DFT results

## Co5 Ga6 V1 (space group Immm), +1% biaxial strain in the (010) plane
PBEsol+DMFT results
largest long-lived d-shell local moment in the paramagnetic state: 1.838 μ_B
largest instantaneous d-shell magnetic moment: 2.497 μ_B

## Fe2 Pt2 V1(1 0 0) (space group C2/m), 8.9 Å film
PBEsol+DMFT results
largest long-lived d-shell local moment in the paramagnetic state: 2.823 μ_B
largest instantaneous d-shell magnetic moment: 2.934 μ_B

## C1 Nb2 (space group Pnnm)
PBEsol+DMFT results
largest long-lived d-shell local moment in the paramagnetic state: 0.053 μ_B
largest instantaneous d-shell magnetic moment: 1.687 μ_B
quasiparticle mass enhancement: 1.076

## Ba1 Mo2 O4 (space group Imma)
PBEsol+DMFT results
largest long-lived d-shell local moment in the paramagnetic state: 2.697 μ_B
largest instantaneous d-shell magnetic moment: 2.884 μ_B

## Au1 Ni4 Sc1 (space group F-43m)
PBEsol+DMFT results
largest long-lived d-shell local moment in the paramagnetic state: 0.173 μ_B
largest instantaneous d-shell magnetic moment: 1.011 μ_B

## Ga1 Ni1 Pd1 Rh1 (space group F-43m), -2% biaxial strain in the (001) plane
PBEsol+DMFT results
largest long-lived d-shell local moment in the paramagnetic state: 0.681 μ_B
largest instantaneous d-shell magnetic moment: 1.166 μ_B

## As3 Mn4 (space group C2/m)
PBEsol+DMFT results
remark: not the ground state
largest long-lived d-shell local moment in the paramagnetic state: 2.567 μ_B
largest instantaneous d-shell magnetic moment: 2.961 μ_B

## Co1 Cu4 In3 (space group P3m1)
PBEsol+DMFT results
largest long-lived d-shell local moment in the paramagnetic state: 1.748 μ_B
largest instantaneous d-shell magnetic moment: 1.907 μ_B

## Br2 Nb1 O1 (space group C2/m)
PBEsol+DMFT results
largest long-lived d-shell local moment in the paramagnetic state: 0.000 μ_B
largest instantaneous d-shell magnetic moment: 1.487 μ_B

## Mo1 Ni2 Pt1(1 0 0) (space group I-4m2), 5.4 Å film
PBEsol+DMFT results
largest long-lived d-shell local moment in the paramagnetic state: 0.462 μ_B
largest instantaneous d-shell magnetic moment: 1.920 μ_B
quasiparticle mass enhancement: 1.479

## Co2HfSi2 (space group I4/mmm)
PBEsol+DMFT results
largest long-lived d-shell local moment in the paramagnetic state: 0.122 μ_B
largest instantaneous d-shell magnetic moment: 1.347 μ_B
quasiparticle mass enhancement: 1.235

## Li1 Lu2 O6 Ru1 (space group P2_1/c), -2.4% uniaxial strain along [010], other dimensions held
PBEsol+DMFT results
largest long-lived d-shell local moment in the paramagnetic state: 2.312 μ_B
largest instantaneous d-shell magnetic moment: 2.635 μ_B

## Br2 Mo1 O1 (space group C2/m), +3.6% biaxial strain in the (100) plane, other dimensions held
PBEsol+DMFT results
largest long-lived d-shell local moment in the paramagnetic state: 0.329 μ_B
largest instantaneous d-shell magnetic moment: 1.745 μ_B
quasiparticle mass enhancement: 1.349

## Cu1 F6 Li3 (space group R3), on the lattice of Li3AgF6
PBEsol+DMFT results
largest long-lived d-shell local moment in the paramagnetic state: 1.800 μ_B
largest instantaneous d-shell magnetic moment: 1.847 μ_B

## Mg3HfTi2Ag6 (space group Cmmm), +2% uniaxial strain along [100]
PBEsol+DMFT results
largest long-lived d-shell local moment in the paramagnetic state: 0.795 μ_B
largest instantaneous d-shell magnetic moment: 1.823 μ_B
quasiparticle mass enhancement: 1.564

## Cr1 Ni9 Sc2 (space group P4/mmm), +1% uniaxial strain along [001]
PBEsol+DMFT results
largest long-lived d-shell local moment in the paramagnetic state: 1.673 μ_B
largest instantaneous d-shell magnetic moment: 2.614 μ_B
quasiparticle mass enhancement: 2.333

## Cu1 Ni2 (space group P-3m1), -0.75% biaxial strain in the (0001) plane
PBEsol+DMFT results
largest long-lived d-shell local moment in the paramagnetic state: 0.286 μ_B
largest instantaneous d-shell magnetic moment: 1.018 μ_B
quasiparticle mass enhancement: 2.140

## Ba1 O5 Pd1 Sr2 (space group Immm)
PBEsol+DMFT results
largest long-lived d-shell local moment in the paramagnetic state: 0.032 μ_B
largest instantaneous d-shell magnetic moment: 1.101 μ_B

## Cd4MnSe2Te3 (space group Imm2)
PBEsol+DMFT results
remark: not the ground state
largest long-lived d-shell local moment in the paramagnetic state: 4.814 μ_B
largest instantaneous d-shell magnetic moment: 4.834 μ_B

## ordered Mo0.5W0.5N (space group P-6m2), on the lattice of ZrWN2
PBEsol+DMFT results
largest long-lived d-shell local moment in the paramagnetic state: 0.191 μ_B
largest instantaneous d-shell magnetic moment: 1.768 μ_B
quasiparticle mass enhancement: 1.114

## La1 Ni1 O4 Sr1(1 0 0) (space group I4mm), 9.5 Å film
PBEsol+DMFT results
largest long-lived d-shell local moment in the paramagnetic state: 1.121 μ_B
largest instantaneous d-shell magnetic moment: 1.488 μ_B

## Lu1 Mg1 Ni2 P2 (space group P-3m1), on the lattice of MgLaNi2P2
PBEsol+DMFT results
largest long-lived d-shell local moment in the paramagnetic state: 0.081 μ_B
largest instantaneous d-shell magnetic moment: 0.949 μ_B
quasiparticle mass enhancement: 1.264

## Fe2 K1 La1 O6 (space group P4/mmm)
PBEsol+DMFT results
largest long-lived d-shell local moment in the paramagnetic state: 3.712 μ_B
largest instantaneous d-shell magnetic moment: 3.881 μ_B

## ordered TaW0.5Mo0.5S4 (space group P-6m2), substitutional Sb on the S site (Sb_{S}) (site 2 of 4), 12.5% Sb
PBEsol+DMFT results
largest long-lived d-shell local moment in the paramagnetic state: 0.030 μ_B
largest instantaneous d-shell magnetic moment: 1.740 μ_B